Computed values

Rb3PuCl6 in P21/c, monoclinic | r2SCAN+rVV10 | site moments (Pu): 4.70 μB
Ni14IrPt in Amm2, orthorhombic | r²SCAN | site moments (Ir): 0.53 μB | site moments (Pt): 0.27 μB
Ag2CuZnCl6 in P1, triclinic | r²SCAN | site moments (Cu): 0.51 μB
Fe3Ni6Rh in P21/m | r²SCAN | site moments (Rh): 0.84 μB
NaAg2MnCl6 in P1, triclinic | r2SCAN+U | site moments (Mn): 4.46 μB
CsPb2TiCl8 in P-1 | r2SCAN+U+rVV10 | site moments (Ti): 0.83 μB
SrAmO4 in Pbcm, orthorhombic | r²SCAN | site moments (Am): 2.88 μB
CePu4Co3 in P4/mbm, tetragonal | r²SCAN | site moments (Ce): -0.11 μB